DFT (r2SCAN) predicts that Zn2LaSi2 (P4/nmm, no. 129) (remark: metallic, and in good metals electrons carry most of the heat) has a B/G of 2.00, a longitudinal sound velocity of 4.96 km/s, a transverse speed of sound of 2.71 km/s, an average speed of sound of 3.03 km/s, a Debye temperature of 339 K and a κL,min of 0.82 W/mK.
DFT (r2SCAN) predicts that InZn10Ca (Pmmm, no. 47) (remark: metallic, and in good metals electrons carry most of the heat) has a B/G of 2.66, a longitudinal sound velocity of 3.97 km/s, a transverse speed of sound of 1.99 km/s, an average speed of sound of 2.23 km/s, a Debye temperature of 258 K and a κL,min of 0.67 W/mK.
r2SCAN+U gives Co2K6O7 (P2_1/c, no. 14) a B/G of 2.04, a longitudinal sound velocity of 4.76 km/s, a transverse speed of sound of 2.59 km/s, an average speed of sound of 2.89 km/s, a Debye temperature of 328 K and a κL,min of 0.80 W/mK.
DFT (r2SCAN) predicts that Ca4RhAg3 (R-3m) (remark: metallic, and in good metals electrons carry most of the heat) has a B/G of 2.25, a longitudinal sound velocity of 3.81 km/s, a transverse speed of sound of 2.01 km/s, an average speed of sound of 2.25 km/s, a Debye temperature of 234 K and a κL,min of 0.53 W/mK.
DFT (r2SCAN) gives RhRuSrB2 (I-4m2, no. 119) (remark: metallic, and in good metals electrons carry most of the heat) a B/G of 1.84, a longitudinal sound velocity of 5.14 km/s, a transverse speed of sound of 2.89 km/s, an average speed of sound of 3.21 km/s, a Debye temperature of 376 K and a κL,min of 0.94 W/mK.
r2SCAN+rVV10 gives HgC12N6H8Br2 (P-1, no. 2) a B/G of 2.74, a longitudinal sound velocity of 2.68 km/s, a transverse speed of sound of 1.33 km/s, an average speed of sound of 1.49 km/s, a Debye temperature of 193 K and a κL,min of 0.56 W/mK.
DFT (r2SCAN) predicts that Sn4Cu9Ba (I4/mcm, no. 140) (remark: metallic, and in good metals electrons carry most of the heat) has a B/G of 1.78, a longitudinal sound velocity of 4.56 km/s, a transverse speed of sound of 2.59 km/s, an average speed of sound of 2.88 km/s, a Debye temperature of 334 K and a κL,min of 0.83 W/mK.
DFT (r2SCAN) gives Cr5S8 (C2/m, no. 12) (remark: metallic, and in good metals electrons carry most of the heat) a B/G of 1.55, a longitudinal sound velocity of 5.85 km/s, a transverse speed of sound of 3.45 km/s, an average speed of sound of 3.82 km/s, a Debye temperature of 439 K and a κL,min of 1.1 W/mK.
DFT (r2SCAN) predicts that Y2Ru3Zn (R-3m) (remark: metallic, and in good metals electrons carry most of the heat) has a B/G of 3.32, a longitudinal sound velocity of 4.86 km/s, a transverse speed of sound of 2.25 km/s, an average speed of sound of 2.54 km/s, a Debye temperature of 289 K and a κL,min of 0.76 W/mK.
DFT (r2SCAN) gives Ga2MoNb2 (P4/mbm, no. 127) (remark: metallic, and in good metals electrons carry most of the heat) a B/G of 2.05, a longitudinal sound velocity of 6.04 km/s, a transverse speed of sound of 3.29 km/s, an average speed of sound of 3.67 km/s, a Debye temperature of 432 K and a κL,min of 1.1 W/mK.
DFT (r2SCAN) predicts that AlAu2Mg3Y3 (P-62m, no. 189) (remark: metallic, and in good metals electrons carry most of the heat) has a B/G of 2.85, a longitudinal sound velocity of 4.13 km/s, a transverse speed of sound of 2.02 km/s, an average speed of sound of 2.27 km/s, a Debye temperature of 237 K and a κL,min of 0.56 W/mK.
DFT (r2SCAN) predicts that ordered Hf0.5Zr0.5O2 (P2_1, no. 4) has a B/G of 1.90, a longitudinal sound velocity of 6.66 km/s, a transverse speed of sound of 3.70 km/s, an average speed of sound of 4.12 km/s, a Debye temperature of 548 K and a κL,min of 1.6 W/mK.
DFT (r2SCAN) gives GaBaIO6 (P312, no. 149) a B/G of 2.24, a longitudinal sound velocity of 5.42 km/s, a transverse speed of sound of 2.87 km/s, an average speed of sound of 3.20 km/s, a Debye temperature of 387 K and a κL,min of 1.0 W/mK.
DFT (r2SCAN) predicts that ordered Mg0.5Zn0.5Ag (I-4m2, no. 119) (remark: metallic, and in good metals electrons carry most of the heat) has a B/G of 3.20, a longitudinal sound velocity of 3.99 km/s, a transverse speed of sound of 1.88 km/s, an average speed of sound of 2.11 km/s, a Debye temperature of 246 K and a κL,min of 0.66 W/mK.
DFT (r2SCAN) gives La2RhAu3Al4 (P-4m2) (remark: metallic, and in good metals electrons carry most of the heat) a B/G of 2.99, a longitudinal sound velocity of 4.17 km/s, a transverse speed of sound of 2.01 km/s, an average speed of sound of 2.26 km/s, a Debye temperature of 246 K and a κL,min of 0.61 W/mK.
DFT (r2SCAN) gives TiGe2O6 (C2/c, no. 15) a B/G of 1.76, a longitudinal sound velocity of 6.36 km/s, a transverse speed of sound of 3.62 km/s, an average speed of sound of 4.02 km/s, a Debye temperature of 511 K and a κL,min of 1.4 W/mK.
DFT (r2SCAN) predicts that InZn4Ba2Si3 (P-4m2, no. 115) (remark: metallic, and in good metals electrons carry most of the heat) has a B/G of 1.63, a longitudinal sound velocity of 4.45 km/s, a transverse speed of sound of 2.58 km/s, an average speed of sound of 2.87 km/s, a Debye temperature of 306 K and a κL,min of 0.69 W/mK.
DFT (r2SCAN) predicts that Ni19Pr5 (R-3m, no. 166) (remark: metallic, and in good metals electrons carry most of the heat) has a B/G of 2.46, a longitudinal sound velocity of 4.97 km/s, a transverse speed of sound of 2.55 km/s, an average speed of sound of 2.86 km/s, a Debye temperature of 350 K and a κL,min of 0.95 W/mK.
DFT (r2SCAN) gives Al12Ru4Ce3 (P6_3/mmc, no. 194) (remark: metallic, and in good metals electrons carry most of the heat) a B/G of 1.48, a longitudinal sound velocity of 6.25 km/s, a transverse speed of sound of 3.73 km/s, an average speed of sound of 4.13 km/s, a Debye temperature of 477 K and a κL,min of 1.2 W/mK.
DFT (r2SCAN) gives AgPd3Y2Si4 (P-4m2, no. 115) (remark: metallic, and in good metals electrons carry most of the heat) a B/G of 2.77, a longitudinal sound velocity of 5.39 km/s, a transverse speed of sound of 2.66 km/s, an average speed of sound of 2.99 km/s, a Debye temperature of 343 K and a κL,min of 0.89 W/mK.
DFT (r2SCAN) predicts that PtPd8Sb2 (Immm, no. 71) (remark: metallic, and in good metals electrons carry most of the heat) has a B/G of 4.02, a longitudinal sound velocity of 4.29 km/s, a transverse speed of sound of 1.86 km/s, an average speed of sound of 2.10 km/s, a Debye temperature of 245 K and a κL,min of 0.69 W/mK.
DFT (r2SCAN) gives Nb5Ba3O15 (P4/mbm, no. 127) (remark: metallic, and in good metals electrons carry most of the heat) a B/G of 1.73, a longitudinal sound velocity of 7.21 km/s, a transverse speed of sound of 4.12 km/s, an average speed of sound of 4.58 km/s, a Debye temperature of 568 K and a κL,min of 1.5 W/mK.
DFT (r2SCAN) gives La3C3Cl2 (P2_1/c, no. 14) (remark: metallic, and in good metals electrons carry most of the heat) a B/G of 2.21, a longitudinal sound velocity of 4.12 km/s, a transverse speed of sound of 2.19 km/s, an average speed of sound of 2.45 km/s, a Debye temperature of 263 K and a κL,min of 0.62 W/mK.
r2SCAN+U predicts that ZnCeB5O10 (P2_1/c, no. 14) has a B/G of 2.16, a longitudinal sound velocity of 7.68 km/s, a transverse speed of sound of 4.11 km/s, an average speed of sound of 4.59 km/s, a Debye temperature of 650 K and a κL,min of 2.0 W/mK.
DFT (r2SCAN) gives GaZnCr4C2 (P-6m2, no. 187) (remark: metallic, and in good metals electrons carry most of the heat) a B/G of 1.56, a longitudinal sound velocity of 6.27 km/s, a transverse speed of sound of 3.69 km/s, an average speed of sound of 4.08 km/s, a Debye temperature of 532 K and a κL,min of 1.5 W/mK.
r2SCAN+U gives CaNi2P2O8 (C2/c, no. 15) a B/G of 2.46, a longitudinal sound velocity of 5.77 km/s, a transverse speed of sound of 2.96 km/s, an average speed of sound of 3.32 km/s, a Debye temperature of 434 K and a κL,min of 1.3 W/mK.
DFT (r2SCAN) gives Zn8AuCu4 (I4/mmm, no. 139) (remark: metallic, and in good metals electrons carry most of the heat) a B/G of 2.13, a longitudinal sound velocity of 4.45 km/s, a transverse speed of sound of 2.39 km/s, an average speed of sound of 2.67 km/s, a Debye temperature of 333 K and a κL,min of 0.90 W/mK.
DFT (r2SCAN) gives AuPt2Ru (R-3m, no. 166) (remark: metallic, and in good metals electrons carry most of the heat) a B/G of 3.39, a longitudinal sound velocity of 4.24 km/s, a transverse speed of sound of 1.95 km/s, an average speed of sound of 2.20 km/s, a Debye temperature of 263 K and a κL,min of 0.73 W/mK.
DFT (r2SCAN) gives Ti4GeN2S (P-6m2, no. 187) (remark: metallic, and in good metals electrons carry most of the heat) a B/G of 1.64, a longitudinal sound velocity of 7.86 km/s, a transverse speed of sound of 4.56 km/s, an average speed of sound of 5.06 km/s, a Debye temperature of 649 K and a κL,min of 1.8 W/mK.
r2SCAN+rVV10 gives NaI·2H2O (P-1, no. 2) a B/G of 2.83, a longitudinal sound velocity of 3.10 km/s, a transverse speed of sound of 1.52 km/s, an average speed of sound of 1.71 km/s, a Debye temperature of 207 K and a κL,min of 0.57 W/mK.
DFT (r2SCAN) predicts that HfFeRuGe (F-43m) has a B/G of 2.00, a longitudinal sound velocity of 5.54 km/s, a transverse speed of sound of 3.03 km/s, an average speed of sound of 3.38 km/s, a Debye temperature of 416 K and a κL,min of 1.1 W/mK.
DFT (r2SCAN) gives Y6CSe5 (C2/m) (remark: metallic, and in good metals electrons carry most of the heat) a B/G of 1.65, a longitudinal sound velocity of 5.11 km/s, a transverse speed of sound of 2.96 km/s, an average speed of sound of 3.29 km/s, a Debye temperature of 345 K and a κL,min of 0.76 W/mK.